Calculated properties

r2SCAN+SOC run on ordered SnBr0.5Cl1.5 (C2/m, no. 12) finished: spin splitting of the valence band = 0.00 meV, valence-band linear Rashba/Dresselhaus spin-splitting coefficient = 0.00 eV Å, conduction-electron spin splitting = 0.00 meV, conduction-band spin-splitting constant α = 0.00 eV Å
r2SCAN+SOC run on Li6WN4 (lithium nitridotungstate) (P4_2/nmc, no. 137) finished: spin splitting of the valence band = 0.00 meV, valence-band linear Rashba/Dresselhaus spin-splitting coefficient = 0.00 eV Å, conduction-electron spin splitting = 0.00 meV, conduction-band spin-splitting constant α = 0.00 eV Å
r2SCAN+SOC run on SrGa2Ge2O8 (P2_1/c, no. 14) finished: spin splitting of the valence band = 0.00 meV, valence-band linear Rashba/Dresselhaus spin-splitting coefficient = 0.00 eV Å, conduction-electron spin splitting = 0.00 meV, conduction-band spin-splitting constant α = 0.00 eV Å
r2SCAN+SOC run on Cs3As2Br9 (cesium arsenic bromide) (P-3m1, no. 164) finished: spin splitting of the valence band = 0.00 meV, valence-band linear Rashba/Dresselhaus spin-splitting coefficient = 0.00 eV Å, conduction-electron spin splitting = 0.00 meV, conduction-band spin-splitting constant α = 0.00 eV Å
r2SCAN+SOC run on SrB2S4 (Cc, no. 9) finished: spin splitting of the valence band = 0.00 meV, conduction-electron spin splitting = 2 meV
r2SCAN+SOC run on K3AcU2O9 (P-3m1, no. 164) finished: spin splitting of the valence band = 0.00 meV, valence-band linear Rashba/Dresselhaus spin-splitting coefficient = 0.00 eV Å, conduction-electron spin splitting = 0.00 meV, conduction-band spin-splitting constant α = 0.00 eV Å
r2SCAN+SOC run on C15H9BrClN2O3Re (P-1, no. 2) finished: spin splitting of the valence band = 0.00 meV, valence-band linear Rashba/Dresselhaus spin-splitting coefficient = 0.00 eV Å, conduction-electron spin splitting = 0.00 meV, conduction-band spin-splitting constant α = 0.00 eV Å
r2SCAN+SOC run on Rb4H2S (I4_1/amd, no. 141) finished: spin splitting of the valence band = 0.00 meV, valence-band linear Rashba/Dresselhaus spin-splitting coefficient = 0.00 eV Å, conduction-electron spin splitting = 0.00 meV, conduction-band spin-splitting constant α = 0.00 eV Å
r2SCAN+SOC run on C9H9CrNO7 (Cc, no. 9) finished: spin splitting of the valence band = 0.00 meV, conduction-electron spin splitting = 0.00 meV
r2SCAN+SOC run on KLiGeO3 (Cmcm, no. 63) finished: spin splitting of the valence band = 0.00 meV, valence-band linear Rashba/Dresselhaus spin-splitting coefficient = 0.00 eV Å, conduction-electron spin splitting = 0.00 meV, conduction-band spin-splitting constant α = 0.00 eV Å
r2SCAN+SOC run on SrScS2F (P4/mmm, no. 123) finished: spin splitting of the valence band = 0.00 meV, valence-band linear Rashba/Dresselhaus spin-splitting coefficient = 0.00 eV Å, conduction-electron spin splitting = 0.00 meV, conduction-band spin-splitting constant α = 0.00 eV Å
r2SCAN+SOC run on CaZrO3 (calcium zirconate) (P4mm, no. 99) finished: spin splitting of the valence band = 0.00 meV, conduction-electron spin splitting = 0.00 meV